Within r2SCAN, cubic LiLuCuAl (space group F-43m) is found to have an imaginary part of the interband dielectric function at 3 eV of 15 and an imaginary part of the interband dielectric function at 5 eV of 9.6.
Within r2SCAN, rhombohedral CaY<sub>2</sub>Zn<sub>9</sub> (space group R-3m) is found to have an imaginary part of the interband dielectric function at 0.5 eV of 99, an imaginary part of the interband dielectric function at 0.75 eV of 55, an imaginary part of the interband dielectric function at 1 eV of 35, an imaginary part of the interband dielectric function at 1.25 eV of 24, an imaginary part of the interband dielectric function at 1.5 eV of 17 and an imaginary part of the interband dielectric function at 2 eV of 9.4.
Within r2SCAN, tetragonal ordered Hf<sub>3</sub>In<sub>0.75</sub>Al<sub>0.25</sub> (space group P4/mmm) is found to have an imaginary part of the interband dielectric function at 3 eV of 14 and an imaginary part of the interband dielectric function at 5 eV of 7.4.
hexagonal Nb<sub>4</sub>AlC<sub>2</sub>As (space group P-6m2) was studied in r2SCAN, where its imaginary part of the interband dielectric function at 0.5 eV equals 29, its imaginary part of the interband dielectric function at 0.75 eV equals 43, its imaginary part of the interband dielectric function at 1 eV equals 34, its imaginary part of the interband dielectric function at 1.25 eV equals 30, its imaginary part of the interband dielectric function at 1.5 eV equals 22 and its imaginary part of the interband dielectric function at 2 eV equals 23.
Within r2SCAN, Mg3Ag2Ga4Al2 (space group P-3m1) is found to have an imaginary part of the interband dielectric function at 0.5 eV of 56, an imaginary part of the interband dielectric function at 0.75 eV of 41, an imaginary part of the interband dielectric function at 1 eV of 39, an imaginary part of the interband dielectric function at 1.25 eV of 35, an imaginary part of the interband dielectric function at 1.5 eV of 37 and an imaginary part of the interband dielectric function at 2 eV of 38.
TiTa2Ir9 (space group P4/mmm) was studied in r2SCAN, where its imaginary part of the interband dielectric function at 0.5 eV equals 21, its imaginary part of the interband dielectric function at 0.75 eV equals 21, its imaginary part of the interband dielectric function at 1 eV equals 26, its imaginary part of the interband dielectric function at 1.25 eV equals 40, its imaginary part of the interband dielectric function at 1.5 eV equals 23 and its imaginary part of the interband dielectric function at 2 eV equals 32.
Within r2SCAN, LaPd2B2C (space group I4/mmm) is found to have an imaginary part of the interband dielectric function at 3 eV of 12 and an imaginary part of the interband dielectric function at 5 eV of 6.9.
monoclinic La<sub>3</sub>IrPd (space group C2/m) was studied in r2SCAN, where its imaginary part of the interband dielectric function at 3 eV equals 11 and its imaginary part of the interband dielectric function at 5 eV equals 7.8.
orthorhombic La<sub>2</sub>RhZn<sub>3</sub> (space group Pmm2) was studied in r2SCAN, where its imaginary part of the interband dielectric function at 3 eV equals 9.4 and its imaginary part of the interband dielectric function at 5 eV equals 6.0.
Within r2SCAN, rhombohedral Sr<sub>3</sub>Pd<sub>7</sub>Si<sub>2</sub> (space group R-3m) is found to have an imaginary part of the interband dielectric function at 0.5 eV of 69, an imaginary part of the interband dielectric function at 0.75 eV of 43, an imaginary part of the interband dielectric function at 1 eV of 33, an imaginary part of the interband dielectric function at 1.25 eV of 20, an imaginary part of the interband dielectric function at 1.5 eV of 16 and an imaginary part of the interband dielectric function at 2 eV of 15.
Within r2SCAN, orthorhombic La<sub>3</sub>Zn<sub>2</sub>Ga<sub>9</sub> (space group Immm) is found to have an imaginary part of the interband dielectric function at 0.5 eV of 84, an imaginary part of the interband dielectric function at 0.75 eV of 65, an imaginary part of the interband dielectric function at 1 eV of 46, an imaginary part of the interband dielectric function at 1.25 eV of 37, an imaginary part of the interband dielectric function at 1.5 eV of 33 and an imaginary part of the interband dielectric function at 2 eV of 28.
monoclinic ordered Y<sub>3</sub>SiTe<sub>0.5</sub>S<sub>1.5</sub> (space group C2/m) was studied in r2SCAN, where its imaginary part of the interband dielectric function at 3 eV equals 7.3 and its imaginary part of the interband dielectric function at 5 eV equals 6.9.
Within r2SCAN, orthorhombic ZrZn<sub>3</sub> (space group Pmmn) is found to have an imaginary part of the interband dielectric function at 3 eV of 10 and an imaginary part of the interband dielectric function at 5 eV of 11.
ZrPd4Pt (space group Cmmm) was studied in r2SCAN, where its imaginary part of the interband dielectric function at 3 eV equals 18 and its imaginary part of the interband dielectric function at 5 eV equals 7.9.
TiTaWIr (space group F-43m) was studied in r2SCAN, where its imaginary part of the interband dielectric function at 0.5 eV equals 28, its imaginary part of the interband dielectric function at 0.75 eV equals 53, its imaginary part of the interband dielectric function at 1 eV equals 34, its imaginary part of the interband dielectric function at 1.25 eV equals 39, its imaginary part of the interband dielectric function at 1.5 eV equals 49 and its imaginary part of the interband dielectric function at 2 eV equals 53.
Within r2SCAN, monoclinic Nb<sub>2</sub>RuPd<sub>6</sub> (space group C2/m) is found to have an imaginary part of the interband dielectric function at 0.5 eV of 91, an imaginary part of the interband dielectric function at 0.75 eV of 58, an imaginary part of the interband dielectric function at 1 eV of 50, an imaginary part of the interband dielectric function at 1.25 eV of 45, an imaginary part of the interband dielectric function at 1.5 eV of 39 and an imaginary part of the interband dielectric function at 2 eV of 32.